First-principles data

B1 cerium monotelluride was studied in r2SCAN+rVV10, where its interband ε_2 at 0.5 eV equals 16, its interband ε_2 at 0.75 eV equals 20, its interband ε_2 at 1 eV equals 14, its interband ε_2 at 1.25 eV equals 8.3, its interband ε_2 at 1.5 eV equals 8.7 and its interband ε_2 at 2 eV equals 3.1.
Within r2SCAN+rVV10, a Sr₃Al₂Bi₄(100) slab (No. 15) (terminated by a half-occupied layer of Sr over Bi) is found to have a surface relaxation Δz of the outer Sr atoms (relative to the slab center, outward positive) of -0.32 Å.
Within PBEsol+SOC, VCuAs (P4/nmm) is found to have an average DOS within approximately ±0.4 eV of the Fermi level of 0.590 states/eV per atom.
Within HSE06, ordered Cs₀.₇₅K₀.₂₅H (No. 65) is found to have a calculated VBM–CBM gap of 3.10 eV.